Computed values

Within DFT-r2SCAN, MnNiCuIn (F-43m) is found to have a compression modulus of 128 GPa.

Within r²SCAN+D3(BJ)-ATM, the neutral point defect v_Al in NaAlP2S6 (Fdd2) (40-atom supercell, referenced to the pure elements) is found to have an E_form of 5.9 eV.

Within DFT-HSE06, the (v_P + O_P) complex in InP (remark: the host may rearrange around O_P–v_P(+2); at or just beyond a band edge in HSE06) is found to have a (4+/2+) charge transition level above the VBM of -0.09 eV and a (4+/2+) charge transition level below the CBM of 1.44 eV.

Within HSE06 + SOC, conduction electrons in kappa-Al2O3 is found to have a 300 K Seebeck coefficient when doped to 1e+18 carriers per cubic centimeter of -370 μV/K, a 300 K Seebeck coefficient when doped to 1e+19 carriers per cubic centimeter of -182 μV/K and a 300 K Seebeck coefficient when doped to 1e+20 carriers per cubic centimeter of -54 μV/K.

Nd2CuO4 (I4/mmm) (at 4.5 GPa) was studied in DFT-PBEsol, where its relative change in volume ΔV/V0 equals -2.775 %.

Within r²SCAN+rVV10, KBaAs (P63/mmc) is found to have a K-site Vzz of 1.83 ×10²¹ V/m², a potassium electric field gradient (EFG) asymmetry parameter of 0.00, an abs(CQ) for K of 2.67 MHz, a K NQR frequency ν_NQR (highest line) of 1.34 MHz, a Ba-site Vzz of -3.97 ×10²¹ V/m² and a barium electric field gradient (EFG) asymmetry parameter of 0.00.

Cs6K3AlBi4 (P63/mmc) was studied in r²SCAN+rVV10, where its Bader volume averaged over Cs sites equals 42.9 Å3, its Bader volume averaged over K sites equals 24.9 Å3, its Bader volume averaged over Al sites equals 19.4 Å3 and its Bader volume averaged over Bi sites equals 67.3 Å3.

triclinic La2W2O9 was studied in DFT-HSE06, where its κL along the highest-κL direction (BTE, HSE06, 300 K) equals 2.51 W/(m K).